Calculated properties

HgBe7S5Se3 in P3m1 by hybrid DFT (HSE06) => cell volume V (Z = 1) 264.6 Å³
ZrMnIr₂ in Fm3̄m, cubic by DFT (PBEsol) => cell volume V 250.2 Å³, number of atoms in the cell 16
CuAu-type InGaAs₂ by DFT (PBEsol) => cell volume V (4 atoms) 101.5 Å³
CeRuSi in P4/nmm, tetragonal by DFT (r2SCAN) => cell volume V 122.4 Å³, number of atoms in the cell 6
In₂O in Pn3̄m, cubic by DFT (PBE) => cell volume V (Z = 2) 134.4 Å³
Zr₂WAu in Fm3̄m, cubic by DFT (r2SCAN) => cell volume V (16 atoms) 305.7 Å³, volume per atom 19.11 Å³
Cd₃Te₂Se in Cm, monoclinic by Stillinger-Weber (force field) => cell volume V 762.9 Å³, number of formula units Z 4
TiSTe in P6̄m2, hexagonal by r2SCAN+rVV10 => cell volume V 138.8 Å³, number of atoms in the cell 6
BaSr₃Ti₄O₁₂ in I4mm, tetragonal by hybrid DFT (HSE06) => cell volume V (40 atoms) 484.0 Å³
NiPt₃Se₄ in Fmmm, orthorhombic by DFT (r2SCAN) => cell volume V 668.1 Å³, number of atoms in the cell 32, volume per atom 20.88 Å³
Ag₃SnF₇ in Cm, monoclinic by DFT (r2SCAN) => cell volume V (Z = 2) 311.6 Å³
Sr2Ag3Ga5 in P-4m2 by DFT (r2SCAN) => cell volume V 218.4 Å³, number of atoms in the cell 10, volume per atom 21.84 Å³
Mg₆Zr₃Sc₅ in Amm2, orthorhombic by DFT (r2SCAN) => cell volume V 653.7 Å³, number of atoms in the cell 28
TiB in Pnma, orthorhombic by DFT (PBEsol) => cell volume V 83.21 Å³, number of atoms in the cell 8
Sr₂PNbTe₆ in P3̄m1, trigonal by MACE-MPA-0 (machine-learned potential) => cell volume V (10 atoms) 320.9 Å³
PdSi in Pmmn, orthorhombic by DFT (PBEsol) => cell volume V 55.66 Å³, number of formula units Z 2, volume per atom 13.92 Å³
CdIn₁₆Ge₇Te₃₂ in I4̄, tetragonal by DFT (PBEsol) => cell volume V 3919 Å³, number of atoms in the cell 112
Pd(IO₃)₂ in Pbca, orthorhombic by DFT (PBE) => cell volume V 631.1 Å³, number of formula units Z 4
YAu₂Ga₂ in I4/mmm, tetragonal by optB88-vdW => cell volume V (10 atoms) 204.8 Å³
In2GaAs3 in Imm2 by DFT (r2SCAN) => cell volume V (Z = 2) 317.6 Å³, volume per atom 26.47 Å³
Ba₂AlNbO₆ in Fm3̄m, cubic by hybrid DFT (HSE06) => cell volume V (Z = 4) 501.8 Å³
ZrVW in Imma, orthorhombic by DFT (PBE) => cell volume V 211.3 Å³, number of formula units Z 4, volume per atom 17.61 Å³
hexagonal antiperovskite Ba3NSb in P63/mmc by PET-OMat-S (machine-learned potential) => cell volume V (10 atoms) 346.4 Å³
monoclinic Ga₂O₃ by SevenNet-0 (machine-learned potential) => cell volume V (Z = 4) 219.2 Å³, volume per atom 10.96 Å³
cubic perovskite PbTiO₃ by DFT (PBEsol) => cell volume V (5 atoms) 60.30 Å³
Cr₅F₁₃ in C2/m, monoclinic by r2SCAN+U => cell volume V 923.0 Å³, number of formula units Z 4
Ca₂PdPtO₆ in P312, trigonal by hybrid DFT (HSE06) => cell volume V 136.4 Å³, number of formula units Z 1, volume per atom 13.64 Å³
Be₂Ge₂PSbAs₂ in C2, monoclinic by MACE-MPA-0+D3(BJ) (machine-learned potential) => cell volume V (16 atoms) 319.7 Å³, volume per atom 19.98 Å³
KSrNbTcO6 in F-43m by hybrid DFT (HSE06) => cell volume V 498.8 Å³, number of atoms in the cell 40
SrMn₂P₂ in P3̄m1, trigonal by DFT-LDA (remark: doubtful) => cell volume V (Z = 1) 83.76 Å³
La₃Au₄ in R3̄, rhombohedral by SevenNet-0 (machine-learned potential) => cell volume V (hexagonal axes, 42 atoms) 1098 Å³, volume per atom 26.13 Å³
Sc5N4P in I4/m by MACE-MPA-0 (machine-learned potential) => cell volume V 257.8 Å³, number of formula units Z 2